DFT results

Q: What does PBEsol give for Sc4HfZrO10 in Amm2?
A: The cell volume is 426.3 Å³ and the number of atoms in the cell is 32.

Task: estimate the MACE-MPA-0 (machine-learned potential) result for CrZr8 in I4/mmm.
Answer: cell volume (Z = 2) 399.1 Å³

Q: What does PBE give for Fe4GeSi3 in R3?
A: The cell volume (hexagonal axes) is 276.4 Å³, the number of formula units Z is 3 and the volume per atom is 11.52 Å³.

Task: estimate the r2SCAN+rVV10 result for WTlSe2Cl in Pca2_1.
Answer: cell volume 486.2 Å³, number of atoms in the cell 20 and volume per atom 24.31 Å³

Task: estimate the PBE result for CuKO in I4/mmm.
Answer: cell volume (Z = 8) 491.8 Å³

Q: What does r2SCAN give for Ir2BaP2 in I4/mmm?
A: The cell volume is 199.9 Å³ and the number of atoms in the cell is 10.

Task: estimate the r2SCAN result for Sc7Ge2S6 in Fm-3m.
Answer: cell volume (60 atoms) 1189 Å³

Task: estimate the r2SCAN result for AuTa5C4 in P6_3/mmc.
Answer: cell volume 251.8 Å³ and number of formula units Z 2

Q: What does HSE06 give for RuAu3Al4 in P4/mmm?
A: The cell volume (Z = 1) is 121.6 Å³.

Task: estimate the PET-OMat-S (machine-learned potential) result for NiVLa2O6 in R-3 (remark: not the ground state).
Answer: cell volume (hexagonal axes) 366.4 Å³ and number of formula units Z 3

Task: estimate the r2SCAN result for Ti3ZrN4 in Cmmm.
Answer: cell volume 163.3 Å³, number of formula units Z 2 and volume per atom 10.21 Å³

Q: What does PBEsol give for PtPdNi2Ge4 in Pm?
A: The cell volume (8 atoms) is 116.8 Å³.